Calculated properties

Q: What does r2SCAN+rVV10 give for Cs2Bi2ZnS5 [Pnma]?
A: The volume of the unit cell (40 atoms) is 1174 Å³.

Q: What does PBE+U give for V4Mn3LaO12 [C2/m, #12]?
A: The volume of the unit cell is 435.2 Å³ and the number of atoms in the cell is 40.

Q: What does r2SCAN+D4 give for gallium(I) tetrachloroaluminate [P4/n, #85]?
A: The volume of the unit cell (12 atoms) is 328.4 Å³ and the volume per atom is 27.37 Å³.

Task: estimate the WC result for L12 Pt3Ti [Pm-3m].
Answer: volume of the unit cell 59.64 Å³ and number of formula units Z 1